DFT results

| Compound | Space group | Functional | Result |
|---|---|---|---|
| Mo3SSe4Te | Cm | LDA | unit-cell volume 363.2 Å³; number of atoms in the cell 18 |
| SrAl2S4 | Fddd | r²SCAN | unit cell volume 5255 Å³; number of atoms in the cell 224 |
| Cu7Ag | P-6m2 | optB88-vdW | unit-cell volume (8 atoms) 101.6 Å³ |
| Ge2Se3 | R-3m | vdW-DF-cx | unit-cell volume (hexagonal axes, 15 atoms) 326.1 Å³ |
| In4As3Se | I-42m | r2SCAN+rVV10 | volume of the conventional unit cell 472.2 Å³; number of atoms in the cell 16; volume per atom 29.51 Å³ |
| InMoIr2 | P4/mmm | TM | conventional cell volume (4 atoms) 62.46 Å³ |
| ZrNiCu2 | C2/m | r²SCAN | cell volume (24 atoms) 328.8 Å³ |
| Sc4SbTeS2 | P2/m | HSE06 | unit cell volume 167.9 Å³; number of formula units Z 1 |
| PbCdSn2Se4 | P2/m | BEEF-vdW | unit cell volume (8 atoms) 226.1 Å³ |
| KAcSn2Se4 | I4/mmm | PET-MAD-S 1.6 (machine-learned potential) | conventional cell volume 483.7 Å³; number of atoms in the cell 16 |
| SrPbZr2O6 | Pmm2 | PBE | unit cell volume 147.2 Å³; number of atoms in the cell 10; volume per atom 14.72 Å³ |
| Rb2MnI6 | Fm-3m | PBEsol | volume of the unit cell 1354 Å³; number of formula units Z 4 |